Computed values

AMSET without the carriers' screening of phonons (r2SCAN's bands fitted to HSE06's, with spin-orbit coupling) predicts that Zr2N2S in P63/mmc has a μh (AMSET, 600 K) of 37 cm² V⁻¹ s⁻¹, a maximum p-type power factor at 600 K from AMSET of 3.9 μW/(cm K²), a Seebeck coefficient calculated with AMSET at 600 K and a hole concentration of 10¹⁹ cm⁻³ of 250 uV/K, a dimensionless figure of merit at 600 K, optimized over hole concentration, for an assumed phonon thermal conductivity of 0.20, an AMSET hole mobility along the second-best axis at 600 K of 33 cm² V⁻¹ s⁻¹ and a polar optical phonon scattering rate of holes in the pure crystal at 600 K of 92.9 per ps.
AMSET without the carriers' screening of phonons (r2SCAN's bands fitted to HSE06's, with spin-orbit coupling) gives Cu2InGaS4 in I-42m a μh (AMSET, 600 K) of 17 cm² V⁻¹ s⁻¹, a maximum p-type power factor at 600 K from AMSET of 25.6 μW/(cm K²), a Seebeck coefficient calculated with AMSET at 600 K and a hole concentration of 10¹⁹ cm⁻³ of 483 uV/K, a dimensionless figure of merit at 600 K, optimized over hole concentration, for an assumed phonon thermal conductivity of 0.84, an AMSET hole mobility along the second-best axis at 600 K of 17 cm² V⁻¹ s⁻¹ and a polar optical phonon scattering rate of holes in the pure crystal at 600 K of 117.2 per ps.
AMSET without the carriers' screening of phonons (r2SCAN's bands fitted to HSE06's, with spin-orbit coupling) predicts that Rb2SiAs2 in Ibam has a μh (AMSET, 600 K) of 3 cm² V⁻¹ s⁻¹, a maximum p-type power factor at 600 K from AMSET of 3.2 μW/(cm K²), a Seebeck coefficient calculated with AMSET at 600 K and a hole concentration of 10¹⁹ cm⁻³ of 420 uV/K, a dimensionless figure of merit at 600 K, optimized over hole concentration, for an assumed phonon thermal conductivity of 0.15, an AMSET hole mobility along the second-best axis at 600 K of 1 cm² V⁻¹ s⁻¹ and a polar optical phonon scattering rate of holes in the pure crystal at 600 K of 478.0 per ps.
AMSET without the carriers' screening of phonons (r2SCAN's bands fitted to HSE06's, with spin-orbit coupling) predicts that chalcopyrite CuGaTe2 in I-42d has a μh (AMSET, 600 K) of 106 cm² V⁻¹ s⁻¹, a maximum p-type power factor at 600 K from AMSET of 29.3 μW/(cm K²), a Seebeck coefficient calculated with AMSET at 600 K and a hole concentration of 10¹⁹ cm⁻³ of 350 uV/K, a dimensionless figure of merit at 600 K, optimized over hole concentration, for an assumed phonon thermal conductivity of 0.96, an AMSET hole mobility along the second-best axis at 600 K of 103 cm² V⁻¹ s⁻¹ and a polar optical phonon scattering rate of holes in the pure crystal at 600 K of 32.8 per ps.